InGaSeTe2 [R3m]; rVV10; unit cell volume (hexagonal axes, 15 atoms): 427.2 Å³; volume per atom: 28.48 Å³
rhombohedral PtTe [R-3m]; PBEsol; unit cell volume (hexagonal axes, Z = 6): 269.6 Å³; volume per atom: 22.47 Å³
scheelite-type NaO4Re; r2SCAN; unit cell volume (24 atoms): 329.6 Å³; volume per atom: 13.73 Å³
CsCuS6 [P-1]; RPBE (remark: it relaxed far from the starting structure); unit cell volume: 1121 Å³; number of formula units Z: 4
trigonal F6PtRb2 [P-3m1]; PBE; unit cell volume: 160.4 Å³; number of atoms in the cell: 9
tetragonal Al9BaPt2 [I41/amd]; r2SCAN; unit cell volume (48 atoms): 850.1 Å³
NiMoP2 [P63/mmc]; HISS; unit cell volume (Z = 2): 103.5 Å³
monoclinic GaIn3N4 [Cm]; PBEsol; unit cell volume: 230.3 Å³; number of formula units Z: 2
tetragonal Al4NP2Sb [P-4m2]; r2SCAN; unit cell volume (8 atoms): 152.6 Å³; volume per atom: 19.07 Å³
trigonal GaInSe2 [P3m1]; PET-OMat-S+D3(BJ) (machine-learned potential); unit cell volume: 215.1 Å³; number of formula units Z: 2
monoclinic BrClF4HfK2 [Cm]; SevenNet-0 (machine-learned potential); unit cell volume: 406.7 Å³; number of atoms in the cell: 18
trigonal C2N3Nb2W3 [P3m1]; PBEsol; unit cell volume: 104.3 Å³; number of atoms in the cell: 10
zincblende BiGa; mBEEF; unit cell volume: 255.6 Å³; number of atoms in the cell: 8; volume per atom: 31.95 Å³
cubic O8PoTh3 [Pm-3m]; r2SCAN; unit cell volume (Z = 1): 172.4 Å³; volume per atom: 14.37 Å³
trigonal Na9TaTe12V2 [P3m1]; PET-MAD-S 1.6 (machine-learned potential); unit cell volume (24 atoms): 745.1 Å³
tetragonal B2Ca2O7Si [P-421m]; r2SCAN; unit cell volume (Z = 2): 242.4 Å³